I6 Mg1 Mn2 (C2/m, #12) by r2SCAN+U+rVV10 → field gradient Vzz (Mg) 0.01 ×10²¹ V/m², field gradient's asymmetry (Mg) 0.06, quadrupole coupling size (Mg) 0.047 MHz, highest NQR line (Mg) 0.014 MHz, field gradient Vzz (Mn) -0.035 ×10²¹ V/m², field gradient's asymmetry (Mn) 0.29